Formula; Symmetry; Theory; Remark; Result
Y2PtN2; I4/mmm; r²SCAN; -; "unit cell volume (Z = 2) 150.2 Å³; volume per atom 15.02 Å³"
YZn2Al; P63/mmc; PET-MAD-S 1.6 (machine-learned potential); -; unit cell volume (Z = 2) 152.6 Å³
Fe4GaAlN2; P-6m2, #187; PET-OMat-S (machine-learned potential); -; "unit-cell volume 84.83 Å³; number of formula units Z 1; volume per atom 10.60 Å³"
Y5SbSe5; C2/m, #12; r2SCAN+rVV10; -; "cell volume 589.4 Å³; number of formula units Z 2"
K2CaAs2O7; P2_1/c, #14; r²SCAN; -; "volume of the conventional unit cell 757.0 Å³; number of atoms in the cell 48"
ZrSSe; Pnma; GFN1-xTB (tight binding); doubtful: it relaxed to a cell whose proportions differ from the given one's by over 8%; cell volume (Z = 4) 260.9 Å³
In3B2AsSb4; Imm2; r2SCAN+D3(BJ); -; unit-cell volume (20 atoms) 521.7 Å³
WMoN; I41md; MACE-MPA-0 (machine-learned potential); -; "unit cell volume 146.4 Å³; number of atoms in the cell 12"